According to r2SCAN+rVV10, monoclinic Cs2PbPoSe (P21/m, #11) has a formation energy of -0.96 eV per atom.
At the r²SCAN level, monoclinic Ga2Mg3Zn5 (C2/c, #15) shows a formation energy of -0.02 eV per atom.
According to PET-OMat-S (machine-learned potential), tetragonal FeGa3Mn2 (P4/mmm, #123) has a formation energy of -0.11 eV per atom.
According to PET-OMat-S+D3(BJ) (machine-learned potential), monoclinic C14H4Se12 (P21, #4) has a formation energy of 0.49 eV per atom.
At the r²SCAN level, cubic AlS8W4 (F-43m, #216) shows a formation energy of -0.85 eV per atom.
At the r2SCAN-L level, Ru2Ni (I4/mmm) (remark: doubtful: it includes the strain energy of another functional's geometry) shows a formation energy of 0.14 eV per atom.
At the RPA@r2SCAN level, cubic CoMoTi2 (Fm-3m, #225) shows a formation energy of -0.20 eV per atom.
At the r²SCAN level, HfZr2Cu (P4/mmm) shows a formation energy of -0.08 eV per atom.
According to HSEsol, rhombohedral GeMg13Se7Te7 (R3, #146) has a formation energy of -1.08 eV per atom.
At the SCAN+rVV10 level, Li3HfZr2Se6 (P-31m) shows a formation energy of -1.51 eV per atom.
At the HSE06 level, cubic CaCs2I6Sr (Fm-3m, #225) shows a formation energy of -1.85 eV per atom.
According to r²SCAN, Cs2Bi(CO3)2 (C2/m) has a formation energy of -1.59 eV per atom.
At the PET-OMAD-S (machine-learned potential) level, tetragonal AgSr2 (I4/mmm, #139) shows a formation energy of -0.15 eV per atom.
At the PET-OMat-S (machine-learned potential) level, CeFe2Mg3 (P6/mmm) shows a formation energy of 0.27 eV per atom.
According to optB88-vdW, tetragonal Al2MoPt (P4/mmm, #123) has a formation energy of -0.57 eV per atom.
According to r2SCAN+rVV10, triclinic S3SiSn (P1, #1) has a formation energy of -0.62 eV per atom.
According to r²SCAN, rhombohedral N5Sc4Y (R-3m, #166) has a formation energy of -2.10 eV per atom.
At the N12 level, triclinic Al2InN5Sc2 (P-1, #2) shows a formation energy of -0.94 eV per atom.
At the PBEsol level, trigonal O6SrTeZr (P312, #149) shows a formation energy of -2.43 eV per atom.
According to MS-PBEl, In3Ga3P5Bi (Cm) (remark: doubtful: it includes the strain energy of another functional's geometry) has a formation energy of -0.18 eV per atom.
According to PBEsol, orthorhombic copper germanium selenide has a formation energy of -0.23 eV per atom. In the lab, Cu2GeSe3 (Imm2) shows a formation enthalpy of -173.9 kJ/mol (298 K, EMF).
According to r2SCAN+rVV10, hexagonal silicon monoselenide (P63mc, #186) has a formation energy of 0.32 eV per atom.
At the optB86b-vdW level, tetragonal Al3CuRu2 (P4/nmm, #129) (remark: doubtful: it includes the strain energy of another functional's geometry) shows a formation energy of -0.54 eV per atom.
According to vdW-DF2, an isolated sheet of monoclinic Br6ReTl2 (C2/m, #12) (1-layer-thick film) (remark: not the ground state; doubtful: it includes the strain energy of another functional's geometry) has a formation energy of -0.77 eV per atom.